DFT results

GGA-PBEsol run on SrCaAlTaO6 (F-43m) finished: cell volume V (40 atoms) = 460.9 Å³